{"compound": "monoclinic Ag16 S8 Se16 Sn7 Tc1", "space_group": "Pm", "method": "r2SCAN+rVV10", "unit-cell volume (Z = 1) [Å³]": 1232}
{"compound": "monoclinic In1 Ni3 Sn5", "space_group": "C2/m", "method": "DFT (r2SCAN)", "conventional cell volume (36 atoms) [Å³]": 784.8, "volume per atom [Å³]": 21.80}
{"compound": "cubic Co1 Ni1 Sc1 Ti1", "space_group": "F-43m", "method": "DFT (r2SCAN)", "unit cell volume [Å³]": 232.5, "number of atoms in the cell": 16}
{"compound": "tetragonal Hf5 Zn1", "space_group": "P4/mmm", "method": "DFT (PBEsol)", "cell volume V [Å³]": 121.3, "number of atoms in the cell": 6}
{"compound": "orthorhombic B4 Co1 Fe4 Ni3", "space_group": "Amm2", "method": "PET-OMat-S (machine-learned potential)", "unit cell volume (Z = 2) [Å³]": 213.1, "volume per atom [Å³]": 8.881}
{"compound": "tetragonal Bi4 K1 Rb3 Sr4", "space_group": "I4mm", "method": "DFT (r2SCAN)", "cell volume V [Å³]": 1143, "number of formula units Z": 2, "volume per atom [Å³]": 47.63}
{"compound": "trigonal Al1 Li1 S2", "space_group": "P3m1", "method": "DFT (PBEsol)", "unit cell volume (Z = 1) [Å³]": 77.98}
{"compound": "trigonal O8 Rh1 Sr1 V2", "space_group": "P-3m1", "method": "DFT (r2SCAN)", "unit cell volume (Z = 1) [Å³]": 175.6}
{"compound": "VOCl", "space_group": "Pmmn", "method": "DFT (PBEsol)", "cell volume V (6 atoms) [Å³]": 96.66, "volume per atom [Å³]": 16.11}
{"compound": "orthorhombic Ag1 Rh1 W2", "space_group": "Pmm2", "method": "mBEEF", "unit cell volume [Å³]": 59.77, "number of atoms in the cell": 4, "volume per atom [Å³]": 14.94}
{"compound": "tetragonal Ag2 Cl4 K1 Na1", "space_group": "P4/mmm", "method": "DFT (r2SCAN)", "unit cell volume [Å³]": 189.6, "number of atoms in the cell": 8}
{"compound": "breithauptite (NiSb)", "space_group": "P63/mmc", "method": "DFT (r2SCAN)", "volume of the unit cell [Å³]": 68.48, "number of atoms in the cell": 4}
{"compound": "LaSF", "space_group": "P-6m2", "method": "vdW-DF2", "unit-cell volume [Å³]": 63.74, "number of atoms in the cell": 3, "volume per atom [Å³]": 21.25}
{"compound": "Ag2ZnTiSe4", "space_group": "C2", "method": "PET-MAD-S 1.6 (machine-learned potential)", "cell volume V (Z = 2) [Å³]": 400.8}
{"compound": "orthorhombic Fe2 Si3 Y3", "space_group": "Cmcm", "method": "DFT (r2SCAN)", "cell volume (Z = 4) [Å³]": 604.2, "volume per atom [Å³]": 18.88}
{"compound": "tetragonal Cd2 Si2 Sr1", "space_group": "I4/mmm", "method": "DFT (r2SCAN)", "unit cell volume [Å³]": 225.3, "number of formula units Z": 2}
{"compound": "tetragonal Co1 Ge1 Mg1", "space_group": "P4/nmm", "method": "hybrid DFT (HSE06)", "unit cell volume (Z = 2) [Å³]": 90.94, "volume per atom [Å³]": 15.16}
{"compound": "hexagonal Al1 Fe3 Sc2", "space_group": "P6_3/mmc", "method": "DFT (r2SCAN)", "unit cell volume [Å³]": 183.4, "number of atoms in the cell": 12}
{"compound": "monoclinic F5 Nb1", "space_group": "C2/m", "method": "rev-vdW-DF2", "cell volume [Å³]": 702.7, "number of formula units Z": 8, "volume per atom [Å³]": 14.64}
{"compound": "rhombohedral Au3 Bi2 Cs1 K2", "space_group": "R-3m", "method": "r2SCAN+rVV10", "volume of the conventional unit cell (hexagonal axes, 24 atoms) [Å³]": 765.6}
{"compound": "rhombohedral Fe2 Mn1 O6 Tc1", "space_group": "R3", "method": "r2SCAN+U", "cell volume V (hexagonal axes) [Å³]": 327.0, "number of formula units Z": 3}
{"compound": "tetragonal Ge1 La1 Sc1", "space_group": "I4/mmm", "method": "DFT (PBEsol)", "unit cell volume [Å³]": 297.6, "number of atoms in the cell": 12}
{"compound": "C8H10FeN4O6S2", "space_group": "P-1", "method": "r2SCAN+rVV10", "cell volume (31 atoms) [Å³]": 302.6}
{"compound": "tetragonal Ag1 In3 P2 Te2", "space_group": "P-4m2", "method": "r2SCAN+rVV10", "cell volume V [Å³]": 233.6, "number of atoms in the cell": 8}